{"compound": "CrPt12Al3", "space_group": "P4/mmm", "method": "r2SCAN", "energy above hull (E_hull) [meV/atom]": 16, "cohesive energy per atom [eV per atom]": 5.77, "electronic DOS g(EF) [per eV per atom]": 0.89, "Sommerfeld constant without mass enhancement [mJ/(mol K²)]": 33.8, "crystallographic density Dx [g/cm^3]": 17.42, "formation energy E_f calculated with spin–orbit coupling (SOC) [eV per atom]": -0.597}
{"compound": "Fe2MnSb", "space_group": "Fm-3m", "method": "r2SCAN", "energy above hull (E_hull) [meV/atom]": 282, "cohesive energy per atom [eV per atom]": 3.61, "electronic DOS g(EF) [per eV per atom]": 0.67, "Sommerfeld constant without mass enhancement [mJ/(mol K²)]": 6.32, "crystallographic density Dx [g/cm^3]": 8.59, "formation energy E_f calculated with spin–orbit coupling (SOC) [eV per atom]": 0.168}
{"compound": "RhAu2Ga8", "space_group": "C2/m", "method": "r2SCAN", "energy above hull (E_hull) [meV/atom]": 99, "cohesive energy per atom [eV per atom]": 3.37, "electronic DOS g(EF) [per eV per atom]": 0.32, "Sommerfeld constant without mass enhancement [mJ/(mol K²)]": 8.1, "crystallographic density Dx [g/cm^3]": 9.06, "formation energy E_f calculated with spin–orbit coupling (SOC) [eV per atom]": -0.202}
{"compound": "CoRh5Ir4", "space_group": "P4/mmm", "method": "r2SCAN", "energy above hull (E_hull) [meV/atom]": 30, "cohesive energy per atom [eV per atom]": 6.04, "electronic DOS g(EF) [per eV per atom]": 1.07, "Sommerfeld constant without mass enhancement [mJ/(mol K²)]": 25.2, "crystallographic density Dx [g/cm^3]": 16.29, "formation energy E_f calculated with spin–orbit coupling (SOC) [eV per atom]": -0.010}
{"compound": "CoIr", "space_group": "I41/amd", "method": "r2SCAN", "energy above hull (E_hull) [meV/atom]": 60, "cohesive energy per atom [eV per atom]": 5.87, "electronic DOS g(EF) [per eV per atom]": 0.95, "Sommerfeld constant without mass enhancement [mJ/(mol K²)]": 4.46, "crystallographic density Dx [g/cm^3]": 16.51, "formation energy E_f calculated with spin–orbit coupling (SOC) [eV per atom]": 0.049}
{"compound": "Dy3Se4", "space_group": "I-43d", "method": "r2SCAN", "energy above hull (E_hull) [meV/atom]": 124, "electronic DOS g(EF) [per eV per atom]": 0.66, "Sommerfeld constant without mass enhancement [mJ/(mol K²)]": 10.85, "crystallographic density Dx [g/cm^3]": 8.23}
{"compound": "GdCdSn2", "space_group": "P4/mmm", "method": "r2SCAN", "energy above hull (E_hull) [meV/atom]": 0.0, "cohesive energy per atom [eV per atom]": 3.36, "electronic DOS g(EF) [per eV per atom]": 0.38, "Sommerfeld constant without mass enhancement [mJ/(mol K²)]": 3.52, "crystallographic density Dx [g/cm^3]": 8.42, "formation energy E_f calculated with spin–orbit coupling (SOC) [eV per atom]": -0.463}
{"compound": "titanium(IV) selenide (TiSe2)", "space_group": "Fd-3m", "method": "r2SCAN", "energy above hull (E_hull) [meV/atom]": 21, "cohesive energy per atom [eV per atom]": 4.52, "electronic DOS g(EF) [per eV per atom]": 0.04, "Sommerfeld constant without mass enhancement [mJ/(mol K²)]": 0.30, "crystallographic density Dx [g/cm^3]": 5.05, "experiment": "TiSe2 (P-3m1): cohesive energy 4.49 eV per atom (heats of formation); TiSe2 (hexagonal, P-3m1): density 5.26 g/cm³"}
{"compound": "Nb2B", "space_group": "I4/mcm", "method": "r2SCAN", "energy above hull (E_hull) [meV/atom]": 91, "cohesive energy per atom [eV per atom]": 6.85, "electronic DOS g(EF) [per eV per atom]": 0.54, "Sommerfeld constant without mass enhancement [mJ/(mol K²)]": 3.84, "crystallographic density Dx [g/cm^3]": 7.92}
{"compound": "ScMgAu4", "space_group": "C2/m", "method": "r2SCAN", "energy above hull (E_hull) [meV/atom]": 13, "cohesive energy per atom [eV per atom]": 3.90, "electronic DOS g(EF) [per eV per atom]": 0.40, "Sommerfeld constant without mass enhancement [mJ/(mol K²)]": 5.70, "crystallographic density Dx [g/cm^3]": 13.17, "formation energy E_f calculated with spin–orbit coupling (SOC) [eV per atom]": -0.673}
{"compound": "Y3Ni4In2", "space_group": "C2/m", "method": "r2SCAN", "energy above hull (E_hull) [meV/atom]": 75, "cohesive energy per atom [eV per atom]": 4.40, "electronic DOS g(EF) [per eV per atom]": 0.66, "Sommerfeld constant without mass enhancement [mJ/(mol K²)]": 14.04, "crystallographic density Dx [g/cm^3]": 6.98}
{"compound": "HfMnZn17", "space_group": "R3m", "method": "r2SCAN", "energy above hull (E_hull) [meV/atom]": 37, "cohesive energy per atom [eV per atom]": 1.88, "electronic DOS g(EF) [per eV per atom]": 0.22, "Sommerfeld constant without mass enhancement [mJ/(mol K²)]": 9.9, "crystallographic density Dx [g/cm^3]": 7.97, "formation energy E_f calculated with spin–orbit coupling (SOC) [eV per atom]": -0.056}
{"compound": "Ba2Mo15Se19", "space_group": "R-3c", "method": "r2SCAN", "energy above hull (E_hull) [meV/atom]": 0.0, "cohesive energy per atom [eV per atom]": 4.63, "electronic DOS g(EF) [per eV per atom]": 0.52, "Sommerfeld constant without mass enhancement [mJ/(mol K²)]": 44.3, "crystallographic density Dx [g/cm^3]": 6.48}
{"compound": "L11 CoPt", "method": "r2SCAN", "energy above hull (E_hull) [meV/atom]": 87, "cohesive energy per atom [eV per atom]": 5.25, "electronic DOS g(EF) [per eV per atom]": 0.87, "Sommerfeld constant without mass enhancement [mJ/(mol K²)]": 4.12, "crystallographic density Dx [g/cm^3]": 15.75, "formation energy E_f calculated with spin–orbit coupling (SOC) [eV per atom]": -0.045, "experiment": "CoPt (P4/mmm): formation enthalpy -26.8 kJ/mol (ordered); CoPt (P4/mmm): density 15.5 g/cm³ (equiatomic permanent-magnet alloy)"}
{"compound": "SnV4Se8", "space_group": "C2/m", "method": "r2SCAN", "energy above hull (E_hull) [meV/atom]": 26, "cohesive energy per atom [eV per atom]": 4.09, "electronic DOS g(EF) [per eV per atom]": 0.20, "Sommerfeld constant without mass enhancement [mJ/(mol K²)]": 6.0, "crystallographic density Dx [g/cm^3]": 5.34, "formation energy E_f calculated with spin–orbit coupling (SOC) [eV per atom]": -0.843}
{"compound": "Sc6ZnTe2", "space_group": "P-62m", "method": "r2SCAN", "energy above hull (E_hull) [meV/atom]": 12, "cohesive energy per atom [eV per atom]": 4.06, "electronic DOS g(EF) [per eV per atom]": 0.98, "Sommerfeld constant without mass enhancement [mJ/(mol K²)]": 20.70, "crystallographic density Dx [g/cm^3]": 4.88, "formation energy E_f calculated with spin–orbit coupling (SOC) [eV per atom]": -0.698}
{"compound": "Ag4Au3Zn", "space_group": "Immm", "method": "r2SCAN", "energy above hull (E_hull) [meV/atom]": 63, "cohesive energy per atom [eV per atom]": 2.95, "electronic DOS g(EF) [per eV per atom]": 0.27, "Sommerfeld constant without mass enhancement [mJ/(mol K²)]": 5.20, "crystallographic density Dx [g/cm^3]": 13.22, "formation energy E_f calculated with spin–orbit coupling (SOC) [eV per atom]": -0.049}
{"compound": "Ag2Co2US6", "space_group": "C2/m", "method": "r2SCAN", "energy above hull (E_hull) [meV/atom]": 65, "cohesive energy per atom [eV per atom]": 4.21, "electronic DOS g(EF) [per eV per atom]": 0.17, "Sommerfeld constant without mass enhancement [mJ/(mol K²)]": 4.4, "crystallographic density Dx [g/cm^3]": 6.34, "formation energy E_f calculated with spin–orbit coupling (SOC) [eV per atom]": -0.729}
{"compound": "Ba5GeSi2", "space_group": "I4/mcm", "method": "r2SCAN", "energy above hull (E_hull) [meV/atom]": 19, "cohesive energy per atom [eV per atom]": 3.45, "electronic DOS g(EF) [per eV per atom]": 0.35, "Sommerfeld constant without mass enhancement [mJ/(mol K²)]": 6.64, "crystallographic density Dx [g/cm^3]": 4.49}
{"compound": "ScMgNiPt", "space_group": "F-43m", "method": "r2SCAN", "energy above hull (E_hull) [meV/atom]": 47, "cohesive energy per atom [eV per atom]": 4.76, "electronic DOS g(EF) [per eV per atom]": 0.61, "Sommerfeld constant without mass enhancement [mJ/(mol K²)]": 5.72, "crystallographic density Dx [g/cm^3]": 8.54, "formation energy E_f calculated with spin–orbit coupling (SOC) [eV per atom]": -0.734}
{"compound": "Sc3Zr2In4", "space_group": "C2/m", "method": "r2SCAN", "energy above hull (E_hull) [meV/atom]": 74, "cohesive energy per atom [eV per atom]": 4.09, "electronic DOS g(EF) [per eV per atom]": 0.55, "Sommerfeld constant without mass enhancement [mJ/(mol K²)]": 11.70, "crystallographic density Dx [g/cm^3]": 6.35}
{"compound": "CaEuRh2In4", "space_group": "Amm2", "method": "r2SCAN", "energy above hull (E_hull) [meV/atom]": 2, "cohesive energy per atom [eV per atom]": 3.74, "electronic DOS g(EF) [per eV per atom]": 0.60, "Sommerfeld constant without mass enhancement [mJ/(mol K²)]": 11.36, "crystallographic density Dx [g/cm^3]": 7.89}
{"compound": "LaPd3Ga2", "space_group": "P6/mmm", "method": "r2SCAN", "energy above hull (E_hull) [meV/atom]": 9, "cohesive energy per atom [eV per atom]": 4.49, "electronic DOS g(EF) [per eV per atom]": 0.46, "Sommerfeld constant without mass enhancement [mJ/(mol K²)]": 6.48, "crystallographic density Dx [g/cm^3]": 9.04}
{"compound": "Mg2Pd5In", "space_group": "Pbam", "method": "r2SCAN", "energy above hull (E_hull) [meV/atom]": 0.0, "cohesive energy per atom [eV per atom]": 3.95, "electronic DOS g(EF) [per eV per atom]": 0.21, "Sommerfeld constant without mass enhancement [mJ/(mol K²)]": 3.92, "crystallographic density Dx [g/cm^3]": 9.13}
{"compound": "YbSiO3", "space_group": "Pm-3m", "method": "r2SCAN", "energy above hull (E_hull) [meV/atom]": 254, "cohesive energy per atom [eV per atom]": 6.00, "electronic DOS g(EF) [per eV per atom]": 0.21, "Sommerfeld constant without mass enhancement [mJ/(mol K²)]": 2.55, "crystallographic density Dx [g/cm^3]": 8.83, "formation energy E_f calculated with spin–orbit coupling (SOC) [eV per atom]": -2.936}
{"compound": "Ru2BrCl5", "space_group": "Pmmn", "method": "r2SCAN+rVV10", "energy above hull (E_hull) [meV/atom]": 9, "cohesive energy per atom [eV per atom]": 3.42, "electronic DOS g(EF) [per eV per atom]": 0.58, "Sommerfeld constant without mass enhancement [mJ/(mol K²)]": 10.88, "crystallographic density Dx [g/cm^3]": 4.15}
{"compound": "Co3B", "space_group": "Pnma", "method": "r2SCAN", "energy above hull (E_hull) [meV/atom]": 36, "cohesive energy per atom [eV per atom]": 5.20, "electronic DOS g(EF) [per eV per atom]": 0.78, "Sommerfeld constant without mass enhancement [mJ/(mol K²)]": 7.36, "crystallographic density Dx [g/cm^3]": 8.43, "experiment": "Sommerfeld coefficient 21.148 mJ/(mol K²), density 8.13 g/cm³ (orthorhombic)"}
{"compound": "RaTl3", "space_group": "P63/mmc", "method": "r2SCAN", "energy above hull (E_hull) [meV/atom]": 12, "cohesive energy per atom [eV per atom]": 2.26, "electronic DOS g(EF) [per eV per atom]": 0.55, "Sommerfeld constant without mass enhancement [mJ/(mol K²)]": 5.16, "crystallographic density Dx [g/cm^3]": 9.76, "formation energy E_f calculated with spin–orbit coupling (SOC) [eV per atom]": -0.374}
{"compound": "Y3PtAgAuIn3", "space_group": "P-6", "method": "r2SCAN", "energy above hull (E_hull) [meV/atom]": 0.0, "cohesive energy per atom [eV per atom]": 4.36, "electronic DOS g(EF) [per eV per atom]": 0.35, "Sommerfeld constant without mass enhancement [mJ/(mol K²)]": 7.29, "crystallographic density Dx [g/cm^3]": 9.13, "formation energy E_f calculated with spin–orbit coupling (SOC) [eV per atom]": -0.867}
{"compound": "L12 Pd3Sn", "space_group": "Pm-3m", "method": "r2SCAN", "energy above hull (E_hull) [meV/atom]": 0.0, "cohesive energy per atom [eV per atom]": 4.39, "electronic DOS g(EF) [per eV per atom]": 0.21, "Sommerfeld constant without mass enhancement [mJ/(mol K²)]": 1.96, "crystallographic density Dx [g/cm^3]": 11.35, "formation energy E_f calculated with spin–orbit coupling (SOC) [eV per atom]": -0.495}
{"compound": "Ag2Sn3Se6", "space_group": "C2/m", "method": "r2SCAN", "energy above hull (E_hull) [meV/atom]": 6, "cohesive energy per atom [eV per atom]": 3.15, "electronic DOS g(EF) [per eV per atom]": 0.26, "Sommerfeld constant without mass enhancement [mJ/(mol K²)]": 6.7, "crystallographic density Dx [g/cm^3]": 6.47, "formation energy E_f calculated with spin–orbit coupling (SOC) [eV per atom]": -0.350}
{"compound": "CaYbNi4Ge2", "space_group": "P-6m2", "method": "r2SCAN", "energy above hull (E_hull) [meV/atom]": 32, "cohesive energy per atom [eV per atom]": 4.29, "electronic DOS g(EF) [per eV per atom]": 0.76, "Sommerfeld constant without mass enhancement [mJ/(mol K²)]": 14.24, "crystallographic density Dx [g/cm^3]": 7.26, "formation energy E_f calculated with spin–orbit coupling (SOC) [eV per atom]": -0.483}